Simulation summary

Within r²SCAN, the nickel aluminum arsenide Ni12AlAs3 (P4/mmm) is found to have an ω_p of 2.64 eV, a Fermi-surface rms average of v_F of 2.25 ×10⁵ m/s, a ρλ of 17.3 ×10⁻¹⁶ Ω m², a lowest plasma frequency ω_p of 1.96 eV, a maximum plasma frequency of 2.93 eV and a ρ × λ (best axis) of 14.0 ×10⁻¹⁶ Ω m².

Negative charge carriers (e⁻) in yttrium niobium nitride YNbN2 (P6_3/mmc) was studied in HSE06 + SOC, where its max. power factor/τ (Seebeck magnitude ≥ 100 μV/K, T = 600 K) equals 26 ×10¹⁰ W/(m K² s).

half-Heusler ZrNiSi was studied in HSE, where its calculated E_g equals 1.0 eV.

Within r²SCAN+U, weberite manganese pyroantimonate is found to have a calculated direct band gap of 1.34 eV.

Within r²SCAN, the Ti-Rh-Ir compound TiRhIr4 (Cmmm) is found to have a density of states at the Fermi level of 0.87 per eV per atom.

Within r²SCAN+rVV10, the aluminum bismuth arsenide Al8BiAs7 (F-43m) is found to have a calculated E_g of 1.0 eV.

PbDyCuSe3 (Pnma) was studied in r²SCAN, where its maximum phonon frequency equals 202 cm-1, its first moment of the normalized phonon density of states equals 110 cm-1, its Debye temp. (from avg. phonon frequency) equals 211 K, its maximum phonon gap width Δω_max equals 0 cm-1, its zero-point energy equals 20.4 meV per atom and its specific heat c_v at 298 K equals 0.217 J g⁻¹ K⁻¹.

Within r²SCAN, the Ti-Co-Ir compound Ti2Co3Ir3 (Pmmm) is found to have a number of 3d electrons per titanium atom in filled states of 2.9, a mean energy of the filled titanium 3d states measured from the Fermi level of -2.59 eV, a number of 3d electrons per cobalt atom in filled states of 7.7, a mean energy of the filled cobalt 3d states measured from the Fermi level of -2.38 eV, a number of 5d electrons per iridium atom in filled states of 8.0 and a mean energy of the filled iridium 5d states measured from the Fermi level of -3.42 eV.

Within r²SCAN+rVV10, the In-Bi compound In2Bi (Immm) is found to have a V_zz at the In nucleus of 2.15 ×10²¹ V/m², an electric field gradient asymmetry η at the indium nucleus of 0.21, a magnitude of the In quadrupole coupling constant of 40.0 MHz, a highest pure quadrupole resonance frequency of indium of 6.65 MHz, a V_zz at the Bi nucleus of 24.7 ×10²¹ V/m² and an electric field gradient asymmetry η at the bismuth nucleus of 0.92.

Al5C3N (P63mc) was studied in r²SCAN, where its elastic stiffness c33 equals 399.4 GPa, its elastic stiffness c44 equals 111.5 GPa, its Voigt-Reuss-Hill Poisson ratio ν_VRH equals 0.215, its longitudinal sound velocity v_l (polycrystalline) equals 10.65 km s⁻¹, its shear sound speed (polycrystalline) equals 6.415 km s⁻¹ and its Debye temperature (elastic) equals 942.3 K.

the Mg-Zn-Ga compound Mg2Zn3Ga3 (Pmmm) was studied in r²SCAN, where its volume equals 17 Å^3/atom.

CH4O2N2 (P2_12_12_1) was studied in r²SCAN+rVV10, where its shear modulus μ equals 11.5 GPa, its Young's modulus of elasticity equals 30.8 GPa, its Poisson's ratio equals 0.34, its ρ_calc equals 1.77 g/cm3, its bulk modulus equals 31.2 GPa and its universal anisotropy index A^U equals 3.1.

the magnesium zirconium nitride MgZrN2 (I4_1/amd) was studied in r²SCAN+rVV10, where its ρ_calc equals 5.24 g/cm3, its formation energy ΔE_cp relative to the most competing phases equals -113 meV per atom and its cohesive energy (E_coh) equals 6.02 eV/atom.

Within PET-OMat-S (machine-learned potential), the Ta-Ni compound Ta7Ni (I4/mmm) is found to have an elastic stiffness c44 of 44.08 GPa, a Voigt-Reuss-Hill Poisson ratio ν_VRH of 0.388, a longitudinal sound velocity v_l (polycrystalline) of 4.000 km s⁻¹, a shear sound speed (polycrystalline) of 1.710 km s⁻¹ and a Debye temperature (elastic) of 222.0 K.

SrAlH5 (Pbcm) was studied in r²SCAN, where its ion-clamped dielectric constant equals 4.22, its ε_ion equals 9.46, its refractive index equals 2.05, its birefringence equals 0.063, its sub-gap reflectivity R equals 0.119 and its electronic dipole polarizability equals 8.97 Å³ per formula unit.

the rubidium iron sulfide Rb3FeS3 (Cmce) was studied in r²SCAN+rVV10 (remark: has imaginary modes), where its maximum phonon frequency equals 379 cm-1 and its maximum longitudinal phonon frequency at the Gamma point equals 379 cm-1.

Within r²SCAN+D3(BJ), TeAsCl (P63mc) (-1.2% uniaxial strain along [1-100]) is found to have a minimum optical phonon frequency ω_min at the Γ point (imaginary modes negative) of 24.38 cm-1.

Within r²SCAN + SOC, electrons in YCl3 (C2/m) is found to have a 300 K Seebeck coefficient when doped to 1e+18 carriers per cubic centimeter of -634 uV/K, a 300 K Seebeck coefficient when doped to 1e+19 carriers per cubic centimeter of -438 uV/K, a 300 K Seebeck coefficient when doped to 1e+20 carriers per cubic centimeter of -252 uV/K and a 300 K Seebeck coefficient when doped to 1e+21 carriers per cubic centimeter of -96 uV/K.

Within r²SCAN+U, quadruple perovskite PrMn7O12 (R-3) is found to have a d_NN(Mn–O) of 1.94 angstrom and a d_NN(Pr–O) of 2.64 angstrom.

Within HSE06 + SOC, free holes in Cu2SiO3 (Cmc2_1) is found to have a maximum S²σ/τ at 300 K of 12 ×10¹⁰ W/(m K² s), a maximum S²σ/τ at 600 K of 33 ×10¹⁰ W/(m K² s) and a maximum S²σ/τ at 900 K of 49 ×10¹⁰ W/(m K² s).

Within r²SCAN, the scandium hafnium tantalum oxide ScHfTaO6 (P321) is found to have a volume of 12 Å^3/atom.

Within r²SCAN, the La-Zn-Ga compound LaZn4Ga2 (Cmmm) is found to have a V_zz at the La nucleus of 4.68 ×10²¹ V/m², an electric field gradient asymmetry η at the lanthanum nucleus of 0.04, a magnitude of the La quadrupole coupling constant of 23.3 MHz, a highest pure quadrupole resonance frequency of lanthanum of 5.00 MHz, a V_zz at the Ga nucleus of 4.02 ×10²¹ V/m² and an electric field gradient asymmetry η at the gallium nucleus of 0.20.

Within r²SCAN, the Y-Cu-Sn compound Y3CuSn3 (C2/m) is found to have a volume of 25 Å^3/atom.

Within GGA-PBEsol, the strontium yttrium ruthenium silicide SrYRu2Si2 (P4mm) (at the lattice parameters of LaYRu2Si2) is found to have an electron-phonon resistivity at 300 K of 66 μΩ·cm.